Simulation summary

r²SCAN predicts that CrFe2K2Se4 in C2/m, monoclinic has a volume of the unit cell (Z = 2) of 423.0 Å³.
AM05 gives AsIn4Sb3 in P-43m, cubic a volume of the unit cell of 270.1 Å³ and a number of atoms in the cell of 8.